We ran DFT-r2SCAN on BiLi5O4 (C2, monoclinic) and found that its net magnetic moment is 0.00 μB/formula unit.
We ran DFT-r2SCAN on Au2IrLa8C (P-1, triclinic) and found that its net magnetic moment is 0.91 μB/formula unit.
We ran DFT-PBEsol on Pt2MoTi (Cmcm, orthorhombic) and found that its net magnetic moment is 0.00 μB/formula unit.
When CuAsS2 (Pnma) is calculated with DFT-r2SCAN, the net magnetic moment is 0.00 μB/formula unit.
We ran DFT-r2SCAN on BiMn3 (Cmcm, orthorhombic) and found that its net magnetic moment is 0.00 μB/formula unit.
We ran DFT-PBEsol on Al3Mn (Pm-3m, cubic) (remark: other calculations of this phase find no net moment) and found that its net magnetic moment is 1.95 μB/formula unit.
We ran DFT-PBEsol on K4Li3Be3BF16 (P-43n, cubic) and found that its net magnetic moment is 0.00 μB/formula unit.
We ran r2SCAN+rVV10 on Y3SrTe4 (P63mc, hexagonal) and found that its net magnetic moment is 0.00 μB/formula unit.